{"compound": "F3 In1 Tl1", "space_group": "No. 12", "method": "PET-MAD-S 1.6 (machine-learned potential)", "conventional cell volume [Å³]": 368.9, "number of atoms in the cell": 20, "volume per atom [Å³]": 18.45}
{"compound": "BaPt4Si4", "space_group": "I4/m", "method": "r2SCAN", "conventional cell volume [Å³]": 333.0, "number of atoms in the cell": 18, "volume per atom [Å³]": 18.50}
{"compound": "AgCuHgSnS4", "space_group": "I-4", "method": "vdW-DF2", "conventional cell volume (Z = 2) [Å³]": 414.8}
{"compound": "Al4 Ru1 Sc1", "space_group": "No. 51", "method": "r2SCAN", "conventional cell volume [Å³]": 204.7, "number of formula units Z": 2}
{"compound": "Na3H(OH)2", "space_group": "C2/m", "method": "r2SCAN", "conventional cell volume [Å³]": 174.9, "number of atoms in the cell": 16, "volume per atom [Å³]": 10.93}
{"compound": "In7N2P3As2", "space_group": "Cm", "method": "GFN1-xTB (tight binding)", "conventional cell volume (28 atoms) [Å³]": 657.5}
{"compound": "Al1 B2 N3", "space_group": "No. 119", "method": "PBEsol", "conventional cell volume (Z = 2) [Å³]": 87.35}
{"compound": "O10 P2 Pu1 Ra2", "space_group": "No. 12", "method": "r2SCAN", "conventional cell volume (Z = 2) [Å³]": 493.8}